Computed values

crystal	symmetry	system	functional	remark	result
Ba1 Fe2 O5 Y1	P4/mmm, #123	(102) facet, a half-occupied layer of O termination above O and O	r2SCAN+U	-	outward displacement of the outermost O atoms relative to the slab centre -0.20 Å
Ca2 F2 S1	P-3m1, #164	-	DFT (r2SCAN)	-	E_form -3.50 eV atom⁻¹
elemental silicon	-	complex formed by substitutional bismuth and a single vacancy	hybrid DFT (HSE06)	the host may rearrange around v_Si(-2)	Eb ((Bi_Si-V_Si) (q = -1) from Bi_Si (q = +1) + V_Si (q = -2), positive if bound) 2.14 eV
Ga9 Pt2 Tm3	Immm, #71	-	DFT (r2SCAN)	-	mean interband ε″ (800–2500 nm) 30
K6 O7 Ti2	P2_1/c, #14	(001) facet, O termination above K and TiO, from the bulk band edges	hybrid DFT (HSE06)	-	E_vac − E_VBM 5.74 eV
In1 Mn1 Sc1 Te3	P2_1/m, #11	-	r2SCAN + spin-orbit coupling	-	MAE per unit volume 0.16 MJ/m³; magnetic anisotropy energy (MAE) 0.18 meV per magnetic atom
ordered K0.5Na0.5TaO3	Amm2, #38	-	DFT (PBEsol)	doubtful	harmonic mean of the directional hole effective masses 1.529 m0
Li4Sc3GaS8	R-3m	-	DFT (r2SCAN)	-	electron DOS mass mde 0.47 m0; CB effective density of states at 300 K 8.1e+18 cm^-3; ΔE to next CB 0.94 eV; valence-band hole effective mass 0.76 m0; valence-band density-of-states effective mass 2.2 m0; effective density of states in the valence band at 300 K 8.3e+19 cm^-3
ordered Rb0.5K0.5SnSb	P3m1, #156	-	hybrid DFT (HSE06)	-	theoretical smallest direct gap 0.73 eV; theoretical band gap in the presence of spin-orbit coupling 0.58 eV; theoretical minimum direct band gap with spin-orbit coupling 0.63 eV
Au1 Cu1 Se4	P2_1/m, #11	bromine substitutional on selenium, site 2e at 0.65 0.25 0.07	DD-RSH-CAM	further charges may be stable	(+/0) thermodynamic transition level above the valence band edge 0.38 eV; (+/0) thermodynamic transition level below the conduction band edge 0.02 eV
Ca5 O6 Sr1	C2/m, #12	-	r2SCAN+D4	-	theoretical VBM–CBM gap 4.10 eV
LaYSbBi	R3m	+2% uniaxial strain along [11-20]	DFT (r2SCAN)	-	average DOS within approximately ±0.2 eV of the Fermi level 0.104 states/eV per atom; strain-induced change in total energy 2.875 meV atom⁻¹; uniaxial stress (+ tensile, − compressive) 1.393 GPa
Fr1 Sb1	P2_12_12_1, #19	-	r2SCAN+rVV10	-	Bader volume averaged over Fr sites 47.4 Å³; Bader volume averaged over Sb sites 48.9 Å³
lithium orthotellurate	R-3, #148	-	DFT (r2SCAN)	-	effective mass of electrons 0.61 m0
TiFeIn5	P4/mmm	-	DFT (r2SCAN)	metallic, and in good metals electrons carry most of the heat	bulk modulus divided by modulus of rigidity 2.24; longitudinal elastic wave velocity (vl) 3.81 km s⁻¹; transverse sound velocity 2.01 km s⁻¹; mean acoustic wave velocity 2.25 km s⁻¹; T_Debye 244 K; minimum lattice thermal conductivity κ_min 0.58 W m-1 K-1
As2 Ba1 Cr1 Ni1	I-4m2, #119	-	DFT (r2SCAN)	doubtful	average DOS within approximately ±0.4 eV of the Fermi level 0.378 states/eV per atom; spin polarisation near the Fermi level 78.70 %; largest atomic spin magnetic moment 2.839 μB
RbNpSbO6	Imma	-	r2SCAN+U	-	total magnetic moment per atom 0.00 μB per atom
Cr2 Mn1 O6 Ti1	R3, #146	-	hybrid DFT (HSE06)	-	maximum absolute site-projected moment within Mn spheres 4.09 μB; maximum absolute site-projected moment within Cr spheres 2.48 μB
CrWO6	P21/c	(100) surface	r2SCAN+rVV10	the crystal distorts in a learned potential	surface semilocal IP 8.89 eV; surface electron affinity (semilocal DFT) 6.61 eV
Ag2 K1 S4 Sb1	I-42m, #121	-	r2SCAN + spin-orbit coupling	The undoped crystal's own electrons and holes change the coefficient by 10 μV/K or more up to 10¹⁹ per cm³ at 900 K, and the second set's often at heavier doping and lower temperature too. Those values hang on the gap, and on giving electrons and holes the same relaxation time. r2SCAN usually makes a gap too narrow. HSE06 gives these bands a gap of 1.28 eV	intrinsic a-axis conductivity normalised by the relaxation time τ at 300 K 7.1e-06 ×10¹⁸ per Ω m s; intrinsic a-axis conductivity normalised by the relaxation time τ at 600 K 0.0076 ×10¹⁸ per Ω m s; intrinsic a-axis conductivity normalised by the relaxation time τ at 900 K 0.10 ×10¹⁸ per Ω m s; intrinsic c-axis conductivity per unit relaxation time (σc/τ) at T = 300 K 4.9e-06 ×10¹⁸ per Ω m s; intrinsic c-axis conductivity per unit relaxation time (σc/τ) at T = 600 K 0.0053 ×10¹⁸ per Ω m s; intrinsic c-axis conductivity per unit relaxation time (σc/τ) at T = 900 K 0.072 ×10¹⁸ per Ω m s
F5 O1 V3	C2/m, #12	-	r2SCAN+U	-	phonon free energy Fph(50 K) 56 meV atom⁻¹; phonon free energy Fph(100 K) 55 meV atom⁻¹; phonon free energy Fph(200 K) 46 meV atom⁻¹; phonon free energy Fph(298 K) 29 meV atom⁻¹; phonon free energy Fph(600 K) -63 meV atom⁻¹; phonon free energy Fph(1000 K) -241 meV atom⁻¹
BaHfN2	P4/nmm	interstitial H	DD-RSH-CAM	-	(+/−) thermodynamic transition level above the valence band edge 2.23 eV; (+/−) thermodynamic transition level below the conduction band edge 0.38 eV
BiSbTe3	P21/m	-	hybrid DFT (HSE06)	-	theoretical smallest direct gap 0.66 eV
F3 Na3 O3 W1	R3, #146	-	DFT (r2SCAN)	-	cohesive energy including spin-orbit coupling 4.91 eV atom⁻¹